Calculated properties

ordered In0.25Al0.75N [Cm, monoclinic]
functional: a model fitted to full electron-phonon transport (PBEsol, on bands fitted to HSE06's)
best power factor with electrons, as a mean over directions, by a model fitted to full matrix elements: 14 μW/(cm K²)